Q: What does r2SCAN meta-GGA give for Na2Li2SnO4 in C2/m (+3% uniaxial strain along [100])?
A: The min. optical phonon freq. at Γ (imag. as negative) is 146.7 cm⁻¹, the average ε∞ is 2.938 and the zero-frequency electronic refractive index (directional average) is 1.714.

Q: What does r2SCAN meta-GGA give for Al2PSb in P3m1?
A: The min. optical phonon freq. at Γ (imag. as negative) is 76.39 cm⁻¹.

Q: What does r2SCAN+D3(BJ) give for LuHBr in R-3m (with the lattice vectors of LuHCl)?
A: The min. optical phonon freq. at Γ (imag. as negative) is 65.02 cm⁻¹.

Task: estimate the MACE-MPA-0+D3(BJ) (machine-learned potential) result for CsKSe in F-43m.
Answer: min. optical phonon freq. at Γ (imag. as negative) 81.01 cm⁻¹

Task: estimate the r2SCAN meta-GGA result for SrGeBr in R-3m.
Answer: min. optical phonon freq. at Γ (imag. as negative) 45.94 cm⁻¹

Task: estimate the GGA-PBEsol result for TiGaSi in Cmcm (under 6 GPa pressure).
Answer: min. optical phonon freq. at Γ (imag. as negative) 120.3 cm⁻¹

Q: What does GGA-PBEsol give for Fr₂AgAsCl₆ in Fm-3m (biaxially strained by -1.2% in the (001) plane)?
A: The min. optical phonon freq. at Γ (imag. as negative) is 39.71 cm⁻¹, the average ε∞ is 5.455, the zero-frequency electronic refractive index (directional average) is 2.336 and the double refraction (ne − no) is -0.065.

Task: estimate the GGA-PBEsol result for PdNiAuIn in Pmmm (-3% biaxial (001) strain at constant perpendicular cell length).
Answer: min. optical phonon freq. at Γ (imag. as negative) 104.1 cm⁻¹

Task: estimate the BLYP result for K₂YO₆Br in Fm-3m.
Answer: min. optical phonon freq. at Γ (imag. as negative) 96.37 cm⁻¹

Q: What does BEEF-vdW give for ZrPtSn in F-43m (+3% uniaxial strain along [001], other dimensions held)?
A: The min. optical phonon freq. at Γ (imag. as negative) is 146.0 cm⁻¹.

Q: What does GGA-PBEsol give for CsRbIn₂I₆ in Cm (with the lattice vectors of CsRbIn₂Br₆)?
A: The min. optical phonon freq. at Γ (imag. as negative) is 20.52 cm⁻¹, the average ε∞ is 4.519 and the zero-frequency electronic refractive index (directional average) is 2.126.

Q: What does r2SCAN meta-GGA give for Cd₄SSe₂Te in R3m?
A: The min. optical phonon freq. at Γ (imag. as negative) is 24.75 cm⁻¹.

Task: estimate the CHGNet 0.3.0 (machine-learned potential) result for SrAg₅ in P6/mmm (biaxially strained by +1.5% in the (11-20) plane).
Answer: min. optical phonon freq. at Γ (imag. as negative) 22.77 cm⁻¹

Q: What does PET-OMat-S (machine-learned potential) give for Hg2Zn3S2Te3 in R3m?
A: The min. optical phonon freq. at Γ (imag. as negative) is 17.14 cm⁻¹.

Task: estimate the GGA-PBEsol result for Ti2Ni in I4/mmm (on the lattice of Ti2Pd).
Answer: min. optical phonon freq. at Γ (imag. as negative) 142.6 cm⁻¹

Q: What does r2SCAN meta-GGA give for Bi₄O₇ in P-1 (+3% biaxial (100) strain at constant perpendicular cell length)?
A: The min. optical phonon freq. at Γ (imag. as negative) is 27.11 cm⁻¹, the average ε∞ is 5.939 and the zero-frequency electronic refractive index (directional average) is 2.437.

Q: What does r2SCAN meta-GGA give for CdHg₄Se₂Te₃ in I-4m2?
A: The min. optical phonon freq. at Γ (imag. as negative) is 14.79 cm⁻¹.

Task: estimate the GGA-PBEsol result for Sn2Si2CGe3 in Amm2 (-4.5% uniaxial strain along [001]).
Answer: min. optical phonon freq. at Γ (imag. as negative) 43.58 cm⁻¹

Task: estimate the DFT-LDA result for Ba₂GaSbO₆ in Fm-3m.
Answer: min. optical phonon freq. at Γ (imag. as negative) 88.74 cm⁻¹

Q: What does GGA-PBEsol give for ilmenite-type MgSnO3 in R-3?
A: The min. optical phonon freq. at Γ (imag. as negative) is 152.9 cm⁻¹.

Q: What does MACE-MPA-0 (machine-learned potential) give for Na₂Mg₂Si₂O₇ in P-31m?
A: The min. optical phonon freq. at Γ (imag. as negative) is -58.57 cm⁻¹.

Task: estimate the GGA-PBEsol result for Sn3Si4C3 in R3m (+2% biaxial strain in the (0001) plane).
Answer: min. optical phonon freq. at Γ (imag. as negative) 37.69 cm⁻¹

Q: What does r2SCAN+rVV10 give for CaGeBr₄ in C2/m?
A: The min. optical phonon freq. at Γ (imag. as negative) is -52.38 cm⁻¹.

Q: What does GGA-PBEsol give for AuSnSb in F-43m?
A: The min. optical phonon freq. at Γ (imag. as negative) is 91.85 cm⁻¹.